Computed values

Formula; Symmetry; Method; Result
Se₂Sn; P6₃/mmc; rVV10; "cell volume V 157.7 Å³; number of formula units Z 2; volume per atom 26.29 Å³"
InAl2B2As5; R3m; HSE; "cell volume V (hexagonal axes) 603.7 Å³; number of formula units Z 3"
Ge₂Te₂Zr₅; Cmce; r²SCAN; cell volume V (Z = 4) 771.5 Å³
monoclinic O₃RbTa; -; r²SCAN; "cell volume V (Z = 8) 667.2 Å³; volume per atom 16.68 Å³"